Simulation summary

## SrTb2O4 (Pnma), at 600 K
r²SCAN results
upper cut-off frequency enclosing 50% of the integrated spectral thermal conductivity κ(ω): 54 1/cm
upper cut-off frequency enclosing 90% of the integrated spectral thermal conductivity κ(ω): 150 1/cm

## BeCd3Se4 (I-42m, tetragonal)
PET-MAD-S 1.6 (machine-learned potential) results
C44: 29.86 GPa
Poisson's ratio from the Hill-averaged bulk and shear moduli: 0.326
longitudinal acoustic velocity (polycrystalline average): 3.919 km/s
transverse wave speed cT in a polycrystalline solid: 1.991 km/s
ΘD (elastic): 226.4 K

## amorphous Hf0.6Zr0.4O2 on SiGe
r²SCAN results
remark: a learned potential made the glass; this method failed its lab check
volumetric mass density of the gate dielectric: 7.466 g/cm³
ε_inf (insulator): 4.256

## Sc4AsSe4 (C2/m, monoclinic)
HSEsol results
theoretical energy band gap: 0.00 eV